First-principles data

- LaReN2 (P4/mmm): r2SCAN+rVV10 total spin moment 0.00 μB per formula unit